Computed values

| Formula | Space group | Case | Functional | Transition level above valence band (0/-1) [eV] | Transition level below conduction band (0/-1) [eV] |
|---|---|---|---|---|---|
| NaCuZrS3 | Cmcm | V_{Na} defect | DD-RSH-CAM | 0.00 | 1.74 |